First-principles data

[r2SCAN] TaNiP2 (space group Pnma): DOS at the Fermi level = 0.26 per eV per atom
[r²SCAN shifted to the HSE06 gap] Rb2TiTeO6 (space group R3): static refractive index n(0) = 1.84, high-frequency dielectric constant = 3.40, index of refraction at 589 nm = 1.88, optical birefringence (λ → ∞) = 0.077, birefringence at 589 nm = 0.089, Abbe coefficient = 30
[PBEsol] Rh2Pd3 (space group I4/mmm): elastic stiffness constant C33 = 310.9 GPa, elastic stiffness constant C44 = 123.5 GPa, Poisson's ratio (Voigt–Reuss–Hill average) = 0.325, polycrystalline P-wave velocity = 5.423 km s⁻¹, S-wave velocity of the polycrystalline material = 2.763 km s⁻¹, Θ_D (elastic) = 381.3 K
[r2SCAN] Na2Cu2Si4O11 (space group P-1): stiffness matrix element C24 = 11.2 GPa, stiffness matrix element C25 = -13.6 GPa, stiffness matrix element C26 = -20.8 GPa, stiffness matrix element C34 = 21.1 GPa, stiffness matrix element C35 = -18.2 GPa, stiffness matrix element C36 = -11.7 GPa